DFT results

At the DFT (r2SCAN) level, tantalum oxytribromide [C2/m] (remark: without LO-TO splitting) shows a top optical phonon of 426 cm⁻¹.

At the DFT (r2SCAN) level, ZrP₂S₆ [P4₂/m] (remark: without LO-TO splitting) shows a top optical phonon of 633 cm⁻¹.

According to DFT (r2SCAN), the barium vanadium nitride BaVN₂ [Cmce] (remark: without LO-TO splitting) has a top optical phonon of 840 cm⁻¹.

According to r²SCAN+U, Sr4Cr3O9 [P1] (remark: without LO-TO splitting) has a top optical phonon of 687 cm⁻¹.

According to DFT (r2SCAN), K2YO6I [Fm-3m] (+1% biaxial strain in the (001) plane) (remark: without LO-TO splitting) has a top optical phonon of 781 cm⁻¹.

According to DFT (r2SCAN), Heusler InZrAu₂ [Fm-3m] (remark: without LO-TO splitting) has a top optical phonon of 132 cm⁻¹.

According to rev-vdW-DF2, GaBNAs [P-6m2] (remark: without LO-TO splitting) has a top optical phonon of 908 cm⁻¹.

At the revTPSS level, 211 MAX phase AlNb₂C (remark: without LO-TO splitting) shows a top optical phonon of 654 cm⁻¹.